Simulation summary

Crystal  Space group  Method  Cu–Zn nearest-neighbor distance [angstrom]  Hf–Cu nearest-neighbor distance [angstrom]
HfCuZn intermetallic  P$\bar{6}$2m, No. 189  r2SCAN  2.48  2.71